At the r2SCAN level, CaAu8Al2 in C2/m shows a D(E_F) with spin-orbit interaction of 0.27 per eV per atom.